DFT results

Nb2WB6 (space group R-3m, no. 166); r2SCAN; DOS near EF (about ±0.4 eV) 0.373 states/eV per atom; highest Γ-point phonon frequency of the simulation cell 840.2 1/cm